DFT results

Calculations on Sr$_2$GdBiO$_6$ (P2$_1$/c) with r²SCAN (remark: the magnetic order is undecided) yield a net moment per formula unit of 0.00 μB.

With r²SCAN, we obtain for Ba$_2$IrH$_5$ (I4mm) a net moment per formula unit of 0.00 μB.